DFT results

Q: What does r²SCAN+rVV10 give for lithium lead zinc oxide (Li2PbZnO4) (Pc, No. 7)?
A: The ρ_calc is 6.02 g/cc, the formation energy ΔEcp relative to the most competing phases is 29 meV atom⁻¹ and the cohesive energy (E_coh) is 4.04 eV/atom.

Q: What does r²SCAN give for sodium calcium silver phosphide (NaCa3Ag2P3) (Amm2, No. 38)?
A: The E_form is -0.9 eV/atom.

Task: estimate the GGA-PBEsol result for low quartz (silica) (-1.5% biaxial strain parallel to (0001)).
Answer: strain perpendicular to the (0001) plane 0.271 %

Task: estimate the GGA-PBEsol result for cubic cadmium fluoride (at p = 6 GPa).
Answer: calculated Eg 3.1 eV
Measurements on CdF2 (Fm-3m) at ambient pressure find a band gap of 8.0 eV (approximate value).

Q: What does GGA-PBE give for sodium lithium tantalum oxide (NaLiTa2O6) (R3, No. 146) (-3% biaxial strain parallel to (10-10)) (remark: doubtful)?
A: The mh* (harmonic average over directions) is 2.518 m₀ and the strain-induced change in total energy is 18.29 meV atom⁻¹.

Q: What does GGA-PBEsol give for mercury gallium oxide (HgGaO2) (P63/mmc, No. 194) (remark: doubtful)?
A: The lowest ω_opt(Γ) (< 0 if imaginary) is -134.9 1/cm.

Task: estimate the r²SCAN result for niobium tungsten tin carbide (Nb4WSnC4) (P-6m2, No. 187).
Answer: E_form -0.4 eV/atom

Q: What does HSEsol give for magnesium zinc selenide (Mg3ZnSe4) (I-42m, No. 121)?
A: The E_form is -1.3 eV/atom.